monoclinic C6H2F4O2 [P21/c], under 0.5 GPa by r2SCAN+D3(BJ) => volume per atom 10.0 Å³/atom
monoclinic GaAlTe2 [P21] by r2SCANh => volume per atom 32.7 Å³/atom
PaCo2 [I41/amd] by r2SCAN meta-GGA => volume per atom 16.2 Å³/atom
tetragonal Ti3Fe4Ga [P4/mmm], under biaxial strain of +1.5% in the (001) plane by PET-OMat-S (machine-learned potential) => volume per atom 12.9 Å³/atom